| Crystal | Space group | Method | Result |
|---|---|---|---|
| Gd6BiO12 | R-3 | DFT (r2SCAN) | EFG tensor eigenvalue Vzz for Gd -13.7 ×10²¹ V/m²; (Vxx − Vyy)/Vzz at the Gd site 0.56; magnitude of CQ(Gd) 421 MHz; highest nuclear quadrupole resonance frequency of gadolinium 221 MHz; EFG tensor eigenvalue Vzz for Bi 18.7 ×10²¹ V/m²; (Vxx − Vyy)/Vzz at the Bi site 0.00 |
| GeSbSe2I | C2/m | r2SCAN+rVV10 | EFG tensor eigenvalue Vzz for Sb -16.5 ×10²¹ V/m²; (Vxx − Vyy)/Vzz at the Sb site 0.02; magnitude of CQ(Sb) 217 MHz; highest nuclear quadrupole resonance frequency of antimony 65.0 MHz; EFG tensor eigenvalue Vzz for I -25.9 ×10²¹ V/m²; (Vxx − Vyy)/Vzz at the I site 0.43 |
| VSbS3 | Pnma | r2SCAN+rVV10 | EFG tensor eigenvalue Vzz for V 2.06 ×10²¹ V/m²; (Vxx − Vyy)/Vzz at the V site 0.35; magnitude of CQ(V) 2.59 MHz; highest nuclear quadrupole resonance frequency of vanadium 0.549 MHz; EFG tensor eigenvalue Vzz for Sb -24.0 ×10²¹ V/m²; (Vxx − Vyy)/Vzz at the Sb site 0.26 |
| Cs3GdO3 | C2/m | r2SCAN+rVV10 | EFG tensor eigenvalue Vzz for Gd 25.9 ×10²¹ V/m²; (Vxx − Vyy)/Vzz at the Gd site 0.46; magnitude of CQ(Gd) 795 MHz; highest nuclear quadrupole resonance frequency of gadolinium 412 MHz |
| AgAsO3 | C2/c | DFT (r2SCAN) | EFG tensor eigenvalue Vzz for As -17.1 ×10²¹ V/m²; (Vxx − Vyy)/Vzz at the As site 0.48; magnitude of CQ(As) 129 MHz; highest nuclear quadrupole resonance frequency of arsenic 66.7 MHz |
| Ba2MoN3 | P-1 | DFT (r2SCAN) | EFG tensor eigenvalue Vzz for Mo -9.72 ×10²¹ V/m²; (Vxx − Vyy)/Vzz at the Mo site 0.37; magnitude of CQ(Mo) 5.17 MHz; highest nuclear quadrupole resonance frequency of molybdenum 1.51 MHz |
| Sr4Th3ZrN8 | R-3m | DFT (r2SCAN) | EFG tensor eigenvalue Vzz for Th 41.3 ×10²¹ V/m²; (Vxx − Vyy)/Vzz at the Th site 0.23; magnitude of CQ(Th) 3107 MHz; highest nuclear quadrupole resonance frequency of thorium 923 MHz; EFG tensor eigenvalue Vzz for Zr 3.17 ×10²¹ V/m²; (Vxx − Vyy)/Vzz at the Zr site 0.00 |
| Na3Nd2SbSe6 | C2/m | r2SCAN+rVV10 | EFG tensor eigenvalue Vzz for Sb -2.68 ×10²¹ V/m²; (Vxx − Vyy)/Vzz at the Sb site 0.14; magnitude of CQ(Sb) 35.2 MHz; highest nuclear quadrupole resonance frequency of antimony 10.5 MHz |
| Ti2WAl | P4/mmm | DFT (r2SCAN) | EFG tensor eigenvalue Vzz for Ti 0.41 ×10²¹ V/m²; (Vxx − Vyy)/Vzz at the Ti site 0.00; magnitude of CQ(Ti) 2.43 MHz; highest nuclear quadrupole resonance frequency of titanium 0.521 MHz; EFG tensor eigenvalue Vzz for W 17.1 ×10²¹ V/m²; (Vxx − Vyy)/Vzz at the W site 0.00 |
| Pd4Ag2Au3 | C2/m | DFT (r2SCAN) | EFG tensor eigenvalue Vzz for Ag -1.35 ×10²¹ V/m²; (Vxx − Vyy)/Vzz at the Ag site 0.36 |
| Mg(BF4)2 | C2/m | r2SCAN+rVV10 | EFG tensor eigenvalue Vzz for Mg 1.59 ×10²¹ V/m²; (Vxx − Vyy)/Vzz at the Mg site 0.50; magnitude of CQ(Mg) 7.67 MHz; highest nuclear quadrupole resonance frequency of magnesium 2.20 MHz; EFG tensor eigenvalue Vzz for B -0.80 ×10²¹ V/m²; (Vxx − Vyy)/Vzz at the B site 0.07 |
| K2Se2O7 | C2/c | DFT (r2SCAN) | EFG tensor eigenvalue Vzz for K -0.92 ×10²¹ V/m²; (Vxx − Vyy)/Vzz at the K site 0.92; magnitude of CQ(K) 1.34 MHz; highest nuclear quadrupole resonance frequency of potassium 0.761 MHz; EFG tensor eigenvalue Vzz for Se 15.4 ×10²¹ V/m²; (Vxx − Vyy)/Vzz at the Se site 0.10 |
| Ca2Cu(PO4)2 | C2/m | r2SCAN+U | EFG tensor eigenvalue Vzz for Ca -3.28 ×10²¹ V/m²; (Vxx − Vyy)/Vzz at the Ca site 0.52; magnitude of CQ(Ca) 3.24 MHz; highest nuclear quadrupole resonance frequency of calcium 0.675 MHz; EFG tensor eigenvalue Vzz for Cu -8.73 ×10²¹ V/m²; (Vxx − Vyy)/Vzz at the Cu site 0.16 |
| Cs2TlGaCl6 | Fm-3m | r2SCAN+rVV10 | EFG tensor eigenvalue Vzz for Cs 0.00 ×10²¹ V/m²; EFG tensor eigenvalue Vzz for Tl 0.00 ×10²¹ V/m²; EFG tensor eigenvalue Vzz for Ga 0.00 ×10²¹ V/m²; EFG tensor eigenvalue Vzz for Cl 13.5 ×10²¹ V/m²; (Vxx − Vyy)/Vzz at the Cl site 0.00; magnitude of CQ(Cl) 26.7 MHz |
| MoFeNiRh | I-4m2 | DFT (r2SCAN) | EFG tensor eigenvalue Vzz for Mo 2.41 ×10²¹ V/m²; (Vxx − Vyy)/Vzz at the Mo site 0.00; magnitude of CQ(Mo) 1.28 MHz; highest nuclear quadrupole resonance frequency of molybdenum 0.385 MHz; EFG tensor eigenvalue Vzz for Fe 2.47 ×10²¹ V/m²; (Vxx − Vyy)/Vzz at the Fe site 0.00 |
| C8H4O4Sn | C2 | r2SCAN+rVV10 | EFG tensor eigenvalue Vzz for Sn -20.8 ×10²¹ V/m²; (Vxx − Vyy)/Vzz at the Sn site 0.39 |
| Sr2TaIr4Ge3 | P-4m2 | DFT (r2SCAN) | EFG tensor eigenvalue Vzz for Sr 0.56 ×10²¹ V/m²; (Vxx − Vyy)/Vzz at the Sr site 0.69; magnitude of CQ(Sr) 4.16 MHz; highest nuclear quadrupole resonance frequency of strontium 0.665 MHz; (Vxx − Vyy)/Vzz at the Ta site 0.00 |
| AgZn2Cl5 | Cmcm | r2SCAN+rVV10 | EFG tensor eigenvalue Vzz for Ag 9.47 ×10²¹ V/m²; (Vxx − Vyy)/Vzz at the Ag site 0.93; EFG tensor eigenvalue Vzz for Zn 5.22 ×10²¹ V/m²; (Vxx − Vyy)/Vzz at the Zn site 0.80; magnitude of CQ(Zn) 15.4 MHz; highest nuclear quadrupole resonance frequency of zinc 4.21 MHz |
| AgGaGe2O6 | C2/c | DFT (r2SCAN) | EFG tensor eigenvalue Vzz for Ge -3.79 ×10²¹ V/m²; (Vxx − Vyy)/Vzz at the Ge site 0.25; magnitude of CQ(Ge) 18.0 MHz; highest nuclear quadrupole resonance frequency of germanium 2.98 MHz |
| ZrPtGa2 | Cmcm | DFT (r2SCAN) | EFG tensor eigenvalue Vzz for Zr -4.21 ×10²¹ V/m²; (Vxx − Vyy)/Vzz at the Zr site 0.60; magnitude of CQ(Zr) 17.9 MHz; highest nuclear quadrupole resonance frequency of zirconium 5.06 MHz; EFG tensor eigenvalue Vzz for Ga 2.80 ×10²¹ V/m²; (Vxx − Vyy)/Vzz at the Ga site 0.44 |
| C12H16Cl3N8Ru | C2/c | r2SCAN+rVV10 | EFG tensor eigenvalue Vzz for Ru -26.8 ×10²¹ V/m²; (Vxx − Vyy)/Vzz at the Ru site 0.40; magnitude of CQ(Ru) 298 MHz; highest nuclear quadrupole resonance frequency of ruthenium 86.6 MHz |
| Ba2ZnF6 | Cmce | DFT (r2SCAN) | EFG tensor eigenvalue Vzz for Ba 3.43 ×10²¹ V/m²; (Vxx − Vyy)/Vzz at the Ba site 0.57; magnitude of CQ(Ba) 19.6 MHz; highest nuclear quadrupole resonance frequency of barium 10.3 MHz; EFG tensor eigenvalue Vzz for Zn -6.30 ×10²¹ V/m²; (Vxx − Vyy)/Vzz at the Zn site 0.00 |
| Sr2CuGe3 | Fmmm | DFT (r2SCAN) | EFG tensor eigenvalue Vzz for Cu 4.50 ×10²¹ V/m²; (Vxx − Vyy)/Vzz at the Cu site 0.03; magnitude of CQ(Cu) 23.9 MHz; highest nuclear quadrupole resonance frequency of copper 12.0 MHz |
| C18H20CuN2O10S2 | P-1 | r2SCAN+rVV10 | EFG tensor eigenvalue Vzz for N -5.90 ×10²¹ V/m²; (Vxx − Vyy)/Vzz at the N site 0.20; magnitude of CQ(N) 2.92 MHz; highest nuclear quadrupole resonance frequency of nitrogen 2.33 MHz; EFG tensor eigenvalue Vzz for Cu 3.15 ×10²¹ V/m²; (Vxx − Vyy)/Vzz at the Cu site 0.86 |